Simulation summary

formula	space group	theory	result	lab value
C6H8MnN2O4S	Cmcm, orthorhombic	r²SCAN+rVV10	energy above the hull (EAH) 147 meV/atom; cohesive energy (E_coh) 4.78 eV atom⁻¹; volumetric mass density 2.17 g/cc	-
C16H11NO2	P-1, triclinic	r²SCAN+rVV10	energy above the hull (EAH) 186 meV/atom; cohesive energy (E_coh) 5.44 eV atom⁻¹; volumetric mass density 1.48 g/cc	-
Ca2 K2 Se6 U1	C2/m, monoclinic	r²SCAN+rVV10	energy above the hull (EAH) 75 meV/atom; cohesive energy (E_coh) 4.26 eV atom⁻¹; volumetric mass density 4.24 g/cc; energy of formation including the spin-orbit interaction -1.692 eV atom⁻¹	-
F9 Li2 Pu1 Rb3	P-3m1, trigonal	DFT (r2SCAN)	energy above the hull (EAH) 69 meV/atom; cohesive energy (E_coh) 4.41 eV atom⁻¹; volumetric mass density 4.76 g/cc; energy of formation including the spin-orbit interaction -3.317 eV atom⁻¹	-
C12H12Cl4Cu2N6	C2/c, monoclinic	r²SCAN+rVV10	energy above the hull (EAH) 215 meV/atom; cohesive energy (E_coh) 4.70 eV atom⁻¹; volumetric mass density 2.06 g/cc	-
C28H8F10S4	P-1, triclinic	r²SCAN+rVV10	energy above the hull (EAH) 331 meV/atom; cohesive energy (E_coh) 5.42 eV atom⁻¹; volumetric mass density 1.93 g/cc	-
Ca(PF6)F	P-1	DFT (r2SCAN)	energy above the hull (EAH) 0.0 meV/atom; cohesive energy (E_coh) 4.59 eV atom⁻¹; volumetric mass density 3.19 g/cc	-
Mn5 O8 V1	C2/m, monoclinic	r²SCAN+U	energy above the hull (EAH) 0.0 meV/atom; volumetric mass density 4.65 g/cc	-
Cl6 Rh1 Tl1 V1	P312, trigonal	r²SCAN+U+rVV10	energy above the hull (EAH) 43 meV/atom; volumetric mass density 3.99 g/cc; energy of formation including the spin-orbit interaction -1.134 eV atom⁻¹	-
As2 Cu2 O10 U1	C2/m, monoclinic	DFT (r2SCAN)	energy above the hull (EAH) 0.0 meV/atom; cohesive energy (E_coh) 4.86 eV atom⁻¹; volumetric mass density 5.29 g/cc; energy of formation including the spin-orbit interaction -1.705 eV atom⁻¹	-
NaBO2	R-3c	DFT (r2SCAN)	energy above the hull (EAH) 0.0 meV/atom; cohesive energy (E_coh) 5.67 eV atom⁻¹; volumetric mass density 2.54 g/cc	density 2.46 g/cm³ (hexagonal, 293 K)
Cr1 Cu1 Hf1 S4	Imma, orthorhombic	DFT (r2SCAN)	energy above the hull (EAH) 0.0 meV/atom; cohesive energy (E_coh) 4.91 eV atom⁻¹; volumetric mass density 5.37 g/cc; energy of formation including the spin-orbit interaction -1.252 eV atom⁻¹	-
C22H40N2O4	P-1	r²SCAN+rVV10	energy above the hull (EAH) 91 meV/atom; cohesive energy (E_coh) 4.44 eV atom⁻¹; volumetric mass density 1.21 g/cc	-
F6 Ra1 Ti1	R-3m, rhombohedral	DFT (r2SCAN)	energy above the hull (EAH) 0.0 meV/atom; cohesive energy (E_coh) 5.38 eV atom⁻¹; volumetric mass density 5.33 g/cc; energy of formation including the spin-orbit interaction -3.951 eV atom⁻¹	-
Sr3P4	Fdd2	r²SCAN+rVV10	energy above the hull (EAH) 0.0 meV/atom; cohesive energy (E_coh) 4.02 eV atom⁻¹; volumetric mass density 3.56 g/cc	-
Cl6 Cr1 Hg1 Sb1	P312, trigonal	r²SCAN+U+rVV10	energy above the hull (EAH) 133 meV/atom; volumetric mass density 3.30 g/cc; energy of formation including the spin-orbit interaction -0.940 eV atom⁻¹	-
Ba1 O4 Sr1 Zr1	I4mm, tetragonal	DFT (r2SCAN)	energy above the hull (EAH) 48 meV/atom; cohesive energy (E_coh) 6.35 eV atom⁻¹; volumetric mass density 5.56 g/cc	-
Ca2 Pb1 Se4 Sr1	P2/m, monoclinic	r²SCAN+rVV10	energy above the hull (EAH) 19 meV/atom; cohesive energy (E_coh) 4.45 eV atom⁻¹; volumetric mass density 5.16 g/cc; energy of formation including the spin-orbit interaction -1.886 eV atom⁻¹	-
C24H14N2	P21, monoclinic	r²SCAN+rVV10	energy above the hull (EAH) 302 meV/atom; cohesive energy (E_coh) 5.52 eV atom⁻¹; volumetric mass density 1.35 g/cc	-
RbKAs3	Fmmm	r²SCAN+rVV10	energy above the hull (EAH) 1 meV/atom; cohesive energy (E_coh) 2.72 eV atom⁻¹; volumetric mass density 3.54 g/cc	-
B2 Cs2 S7	C2/c, monoclinic	r²SCAN+rVV10	energy above the hull (EAH) 10 meV/atom; cohesive energy (E_coh) 4.05 eV atom⁻¹; volumetric mass density 2.94 g/cc	-
Ag1 Am1 Cl6 Cs2	Fm-3m, cubic	r²SCAN+rVV10	energy above the hull (EAH) 2 meV/atom; cohesive energy (E_coh) 3.60 eV atom⁻¹; volumetric mass density 4.45 g/cc; energy of formation including the spin-orbit interaction -2.092 eV atom⁻¹	-
Fe1 Mn5 O12	C2/m, monoclinic	r²SCAN+U+rVV10	energy above the hull (EAH) 122 meV/atom; volumetric mass density 4.64 g/cc	-
C13H15NO5	P-1, triclinic	r²SCAN+rVV10	energy above the hull (EAH) 321 meV/atom; cohesive energy (E_coh) 4.75 eV atom⁻¹; volumetric mass density 1.55 g/cc	-